| compound | functional | total magnetic moment per formula unit [μB] |
|---|---|---|
| cubic spinel ZnGa2O4 | r2SCAN meta-GGA | 0.00 |